When Ca5In2Si2 (Cmce, No. 64) is calculated with r2SCAN meta-GGA, the ε′(633 nm) is 3.7 and the dielectric loss factor ε″ at 633 nm wavelength is 12. When Ir2Zn3 (P-3m1, No. 164) is calculated with BEEF-vdW, the G_H is 44.20 GPa, the Young's modulus (Voigt–Reuss–Hill average) is 119.2 GPa, the elastic stiffness c11 is 198.2 GPa, the elastic stiffness c12 is 108.0 GPa, the elastic stiffness c13 is 71.48 GPa and the elastic stiffness c33 is 287.8 GPa. We ran r2SCAN+rVV10 with dielectric-dependent hybrid r2SCAN band edges on AlAs(100) covered by ZnSnP2(100), coincidence cell 2 (remark: not checked against measurements) and found that its valence band lineup (film measured from the substrate) is 0.33 eV and its conduction band lineup (film measured from the substrate) is -0.13 eV. We ran PBEsol+DMFT on Fe7Pd (I4/mmm, No. 139) and found that its largest screened d-shell local moment in the paramagnetic phase is 2.256 μB and its maximum short-time (τ = 0) d-shell moment is 2.600 μB. We ran PET-MAD-S 1.6+D3(BJ) (machine-learned potential) on RbKO2 (C2/c) (+1.5% uniaxial strain along [001]) (remark: without LO-TO splitting) and found that its top zone-centre optical mode is 877 cm⁻¹. We ran r2SCAN meta-GGA on TbOsB4 (Pbam, No. 55) and found that its plasma energy is 2.97 eV, its Fermi-surface rms average of v_F is 5.01 ×10⁵ m/s, its interconnect figure of merit ρλ is 29.8 ×10⁻¹⁶ Ω m², its minimum plasma frequency is 2.66 eV, its ħω_p (max) is 3.12 eV and its product of bulk resistivity and mean free path (ρ_0λ) along the optimal axis is 25.8 ×10⁻¹⁶ Ω m². When LaNiO2 (P4/mmm, No. 123) is calculated with WC, the electronic density of states near the Fermi level (within about 0.2 eV) is 0.322 states/eV per atom, the average Fermi velocity is 4.873 10⁵ m/s, the largest atomic spin magnetic moment is 0.078 μB and the near-E_F spin polarization is -16.51 %. We ran r2SCAN with HSE06's shift on amorphous Si26As21Se53 (remark: a learned potential made the glass) and found that its index of refraction (n) for 1550 nm light is 2.369. We ran r2SCAN+rVV10 on SnReSSe3 (Pm, No. 6) (remark: doubtful) and found that its largest atomic spin magnetic moment is 1.306 μB. When ordered CdSe0.5S0.5 (I-42d, No. 122) (carriers: both) is calculated with a model fitted to full electron-phonon transport (PBEsol, on bands fitted to HSE06's, with spin-orbit coupling), the optimal orientation-averaged p-type S²σ from a model fitted to full e-ph matrix elements is 9.3 μW/(cm K²). When the complex formed by La replacing Hf and Ta replacing Hf (LaHf–TaHf) in monoclinic HfO2 is calculated with HSE06 hybrid DFT (remark: shallow levels aren't counted), the most negative thermodynamically stable charge state is -2 e. When LiSrLa3ZnSb2O12 (P1, No. 1) is calculated with r2SCAN meta-GGA, the total magnetic moment per atom is 0.0 μ_B/atom.